First-principles data

Calculations on ordered Sn₀.₁Ge₀.₁Si₀.₈ [Imm2, orthorhombic] with r²SCAN yield a cell volume V (20 atoms) of 432.4 Å³ and a volume per atom of 21.62 Å³.